According to r²SCAN, AlBPSb (P3m1, No. 156) (uniaxial [0001] strain of +1.6%) has a cell volume per atom of 19.8 Å^3/atom.